Calculated properties

compound & space group & method & unit cell volume [Å³] & number of atoms in the cell \\
\hline
strontium zirconium tin oxide Sr$_2$ZrSnO$_6$ & #87 & vdW-DF & 290.6 & 20 \\